DFT results

Q: What does r2SCAN+rVV10 give for a-Si0.78Al0.22OxNy (N/(N+O) = 0.21) (remark: a learned potential made the glass)?
A: The vibrational entropy at 300 K is 1.55 k_B per atom and the zero-point energy per atom is 103 meV atom⁻¹.